Calculated properties

DFT (r2SCAN) gives Zn3In2N4 (C2221) a unit cell volume (Z = 4) of 484.9 Å³. DFT (r2SCAN) gives ThHf2O6 (P-31m) a conventional cell volume (9 atoms) of 127.0 Å³ and a volume per atom of 14.11 Å³. SOGGA11 gives ordered In0.75Ga0.25N (I-42m) a unit cell volume (16 atoms) of 232.4 Å³. MS1 predicts that Zn2In2N2SO (Pm) has a cell volume of 127.5 Å³ and a number of atoms in the cell of 8. DFT (PBE) gives L21 Co2MnSi a cell volume V (Z = 4) of 178.3 Å³. r2SCAN+rVV10 predicts that CsUO3Cl (P21/m) has a volume of the unit cell (Z = 2) of 267.4 Å³. DFT (r2SCAN) predicts that Y2Mg3Cu9 (C222) has a cell volume of 436.2 Å³ and a number of atoms in the cell of 28. DFT (PBEsol) predicts that HfZrNi2Si4 (Pm) has a cell volume (8 atoms) of 111.4 Å³. DFT (r2SCAN) gives YbCo2Al8 (Pbam) a cell volume of 689.5 Å³ and a number of atoms in the cell of 44. PET-OMat-S (machine-learned potential) gives HfNb2WC4 (Cm) a unit cell volume (Z = 2) of 182.5 Å³. DFT (r2SCAN) gives Mg3Pt3Au2B (P-62m) a conventional cell volume (Z = 1) of 136.9 Å³. DFT (r2SCAN) predicts that KMn5Se8 (C2/m) has a unit cell volume (28 atoms) of 626.6 Å³ and a volume per atom of 22.38 Å³. r2SCAN+rVV10 predicts that In4GaI5 (I4/m) has a cell volume of 787.6 Å³ and a number of formula units Z of 2. r2SCAN+SOC gives BaPb2 (Pnma) a volume of the unit cell (Z = 8) of 918.5 Å³ and a volume per atom of 38.27 Å³. DFT (PBEsol) gives NiPt (Pm-3m) a volume of the unit cell (Z = 1) of 25.48 Å³. DFT (r2SCAN) predicts that BaPb2Tm6S12 (P-6) has a conventional cell volume of 513.0 Å³ and a number of atoms in the cell of 21. DFT (PBE) gives SrCdSn2 (Amm2) a unit cell volume of 255.5 Å³ and a number of atoms in the cell of 8. r2SCAN+U gives Sr2LuMn2FeO9 (P-3c1) a unit cell volume (30 atoms) of 332.1 Å³ and a volume per atom of 11.07 Å³. DFT (PBEsol) gives PdSeS (P21/c) a unit cell volume (Z = 4) of 236.8 Å³. hybrid DFT (HSE06) predicts that CsPb2F5 (P-3m1) has a unit cell volume (Z = 1) of 168.3 Å³. DFT (r2SCAN) predicts that Cr4ZnGa (P4/nmm) (remark: not the ground state; doubtful: the cells may be in different spin or electronic states, so their differences needn't come from the stated change) has a conventional cell volume of 154.4 Å³ and a number of formula units Z of 2. PET-OMat-S (machine-learned potential) predicts that Pt3IrSi4 (Cm) has a volume of the unit cell (Z = 4) of 482.0 Å³. PBE+D3(BJ) predicts that ZrCl (P63mc) has a unit cell volume (Z = 2) of 80.44 Å³ and a volume per atom of 20.11 Å³. MS1 gives PbSiGe2 (Amm2) a unit-cell volume of 417.2 Å³ and a number of atoms in the cell of 16. HISS gives BaAgBi (P63/mmc) a conventional cell volume of 199.6 Å³, a number of formula units Z of 2 and a volume per atom of 33.27 Å³. DFT (PBEsol) predicts that ZnMgAsO4F (C2/c) has a unit cell volume of 362.3 Å³, a number of atoms in the cell of 32 and a volume per atom of 11.32 Å³. rev-vdW-DF2 gives ordered MgAl0.5In0.5 (P2/m) a unit-cell volume (4 atoms) of 89.35 Å³. DFT (r2SCAN) gives NiRh2Ir8 (C2/m) a volume of the unit cell (22 atoms) of 304.3 Å³. optB88-vdW gives CsCl-type CaHg a unit cell volume (Z = 1) of 53.74 Å³. HSE12+SOC gives LaNiZnGe (R3m) a volume of the unit cell (hexagonal axes) of 236.4 Å³ and a number of formula units Z of 3. PET-OMAD-S (machine-learned potential) gives La2YSn (P4/mmm) a unit cell volume (Z = 1) of 114.6 Å³ and a volume per atom of 28.65 Å³. PET-OMAD-S (machine-learned potential) gives ZrTi2 (I4/mmm) a unit cell volume (Z = 2) of 110.9 Å³ and a volume per atom of 18.49 Å³.